Q: What does r2SCAN+rVV10 give for tetragonal In₄SbS₃ in I4/mmm, tetragonal?
A: The cell volume V (16 atoms) is 375.0 Å³ and the volume per atom is 23.44 Å³.

Q: What does r2SCAN give for TaFe3 in Fm-3m?
A: The cell volume V is 207.0 Å³, the number of atoms in the cell is 16 and the volume per atom is 12.93 Å³.

Task: estimate the rev-vdW-DF2 result for hexagonal BaAs₄O₆S in P6/mmm, hexagonal.
Answer: cell volume V (Z = 1) 197.2 Å³

Q: What does AM05 give for cubic thallium manganese chloride?
A: The cell volume V is 122.0 Å³ and the number of atoms in the cell is 5.

Task: estimate the SevenNet-l3i5 (machine-learned potential) result for CdPbH3F3 in Pmmm.
Answer: cell volume V (8 atoms) 158.6 Å³

Q: What does r2SCAN+U give for Na32Mn7TaO32 in P1?
A: The cell volume V is 972.0 Å³ and the number of atoms in the cell is 72.

Q: What does rev-vdW-DF2 give for tetragonal InAlPBr in P4mm, tetragonal?
A: The cell volume V is 103.6 Å³ and the number of formula units Z is 1.

Q: What does r2SCAN give for monoclinic bismuth oxyselenide in C2/c, monoclinic?
A: The cell volume V (Z = 4) is 404.6 Å³ and the volume per atom is 20.23 Å³.

Q: What does PET-OMAD-S (machine-learned potential) give for Nb6PtAu in Pm-3?
A: The cell volume V is 136.8 Å³ and the number of atoms in the cell is 8.

Q: What does rev-vdW-DF2 give for Bi6Se4S2Te3 in P-1?
A: The cell volume V is 454.0 Å³ and the number of atoms in the cell is 15.

Task: estimate the PBE+U result for orthorhombic EuRe₂SiC in Cmcm, orthorhombic.
Answer: cell volume V 326.4 Å³ and number of formula units Z 4

Q: What does r2SCAN give for trigonal Hg₂SnS₃ in P3̄m1, trigonal?
A: The cell volume V is 131.3 Å³ and the number of formula units Z is 1.

Task: estimate the r2SCAN result for LaW2O7 in I4/mmm.
Answer: cell volume V (Z = 2) 251.6 Å³

Q: What does MACE-MPA-0 (machine-learned potential) give for GeTiO2Te in I4mm (remark: doubtful: it relaxed to a cell whose proportions differ from the given one's by over 8%)?
A: The cell volume V is 171.2 Å³, the number of formula units Z is 2 and the volume per atom is 17.12 Å³.

Task: estimate the PET-MAD-S 1.6 (machine-learned potential) result for zincblende gallium phosphide in F4̄3m, cubic.
Answer: cell volume V 161.7 Å³ and number of formula units Z 4

Task: estimate the r2SCAN+D3(BJ) result for triclinic C₆H₁₂O₂ in P1̄, triclinic.
Answer: cell volume V 328.2 Å³, number of atoms in the cell 40 and volume per atom 8.204 Å³

Task: estimate the MACE-MPA-0 (machine-learned potential) result for rhombohedral Zr₂VMo in R3̄m, rhombohedral.
Answer: cell volume V (hexagonal axes) 224.0 Å³, number of formula units Z 3 and volume per atom 18.66 Å³

Task: estimate the PBEsol result for trigonal Sc₂AlN₃ in P3̄m1, trigonal.
Answer: cell volume V (Z = 1) 61.42 Å³

Task: estimate the r2SCAN result for trigonal MgIn₂HfO₆ in P3̄m1, trigonal.
Answer: cell volume V 126.7 Å³ and number of formula units Z 1

Task: estimate the PET-MAD-S 1.6 (machine-learned potential) result for orthorhombic hafnium monosilicide in Cmcm, orthorhombic (remark: doubtful: it relaxed to a cell whose proportions differ from the given one's by over 8%).
Answer: cell volume V 155.2 Å³, number of formula units Z 4 and volume per atom 19.40 Å³

Q: What does r2SCAN give for CaThMn4Ge4 in Cmmm?
A: The cell volume V is 378.4 Å³ and the number of atoms in the cell is 20.

Q: What does r2SCAN give for ε-dititanium nitride?
A: The cell volume V is 73.62 Å³ and the number of atoms in the cell is 6.

Task: estimate the r2SCAN result for Sr3Ni4Ir2As6 in Immm.
Answer: cell volume V 573.0 Å³, number of formula units Z 2 and volume per atom 19.10 Å³

Q: What does r2SCAN give for CaIrO3-type magnesium metagermanate?
A: The cell volume V is 181.8 Å³, the number of atoms in the cell is 20 and the volume per atom is 9.092 Å³.